Simulation summary

When tetragonal La₂Ir₄AlSn₃ (P4̄m2) is calculated with r2SCAN, the ħω_p is 3.54 eV, the RMS Fermi velocity is 3.87 ×10⁵ m/s, the product of electrical resistivity ρ and carrier mean free path λ is 16.6 ×10⁻¹⁶ Ω m², the minimum plasma frequency is 2.64 eV, the maximum plasma frequency is 3.91 eV and the ρλ product along the best axis is 14.1 ×10⁻¹⁶ Ω m². We ran r2SCAN+rVV10 on tetragonal Sr₄GeAs₄ (P4₂/nmc) and found that its magnitude of the Ge quadrupole coupling constant is 0.844 MHz, its frequency of the uppermost Ge NQR line is 0.141 MHz, its principal component of the electric field gradient at the arsenic site is 23.7 ×10²¹ V/m², its EFG asymmetry parameter η at the As site is 0.34, its magnitude of the As quadrupole coupling constant is 179 MHz and its frequency of the uppermost As NQR line is 90.9 MHz. When free carriers (electrons) in monoclinic CaSn₅Se₆ (C2/m) is calculated with HSE06 + spin-orbit coupling, the largest ratio of power factor to scattering time at 300 K is 7.6 ×10¹⁰ W/(m K² s), the largest ratio of power factor to scattering time at 600 K is 24 ×10¹⁰ W/(m K² s) and the largest ratio of power factor to scattering time at 900 K is 43 ×10¹⁰ W/(m K² s). When Sr3CdIrO6 (R-3c) (at 600 K) is calculated with r2SCAN, the 50% thermal conductivity accumulation frequency is 59 cm⁻¹ and the 90% thermal conductivity accumulation frequency is 186 cm⁻¹. We ran r2SCAN+rVV10 on tetragonal BiNiO₂F (P4mm) and found that its elastic shear modulus is 40 GPa and its elastic modulus (E) is 106 GPa. We ran r2SCAN on a random solid solution of Sc₀.₇₅Zr₀.₂₅Ni₂Sn (Fm3̄m) and found that its formation energy per atom is -0.52 eV per atom. We ran optB88-vdW on 3R-tungsten disulphide (-0.8% [11̄00] uniaxial strain) and found that its elastic strain energy is 0.841 meV atom⁻¹ and its σ_uniaxial (tensile > 0) is -1.849 GPa. When hole carriers in monoclinic LiOH·H₂O (C2/m) is calculated with r2SCAN + spin-orbit coupling, the Seebeck coefficient α for a doping density of 1e+18/cm³ at 900 K is 883 uV/K, the Seebeck coefficient α for a doping density of 1e+19/cm³ at 900 K is 685 uV/K, the Seebeck coefficient α for a doping density of 1e+20/cm³ at 900 K is 486 uV/K and the Seebeck coefficient α for a doping density of 1e+21/cm³ at 900 K is 288 uV/K. We ran r2SCAN on tetragonal ordered Mg₀.₇₅Zn₀.₂₅Te (I4̄2m) (temperature: 300) and found that its lattice contribution to the c-axis thermal conductivity at 300 K from Boltzmann transport theory at the r2SCAN level is 11.94 W/m·K. We ran HISS on Sn2Si3 (Imm2) (remark: doubtful) and found that its calculated minimum direct band gap is 0.381 eV. We ran PBEsol on Ta5Mn4Fe (P4/mmm) and found that its bulk modulus B is 257 GPa. We ran r2SCAN on Mg3Ni4Ga (I4/mmm) and found that its average volume of magnesium atoms by Bader partitioning is 5.2 Å3, its average volume of nickel atoms by Bader partitioning is 18.8 Å3 and its average volume of gallium atoms by Bader partitioning is 14.3 Å3. We ran r2SCAN on Ni8Sn (I4/mmm) (+1.5% biaxial strain in the (001) plane) and found that its cell volume per atom is 11.6 A^3/atom. When U2OsGa3 (P63/mmc) is calculated with derived from the RPA on the volume (on r2SCAN's orbitals), the density calculated in the random-phase approximation is 13.77 g/cc. We ran r2SCAN on tetragonal Nb₄Rh₅As₅ (I4̄) and found that its cell volume per atom is 18.4 A^3/atom. We ran r2SCAN with HSE06 band edges on a F-for-Se substitution in monoclinic Ag₂Al₂SeS₃ (C2) and found that its zero-phonon transition energy for hole capture by the q = -1 defect is 1.71 eV, its relaxation energy E_rel (hole capture, initial charge -1) is 0.63 eV, its ⟨ħω⟩ (h⁺ capture, initial q = -1) is 25 meV, its Huang–Rhys factor S (lower bound, hole capture, q = -1) is 24.9, its classical hole capture barrier (q = -1) is 0.46 eV and its emission peak energy for radiative hole capture in charge state -1 is 1.08 eV.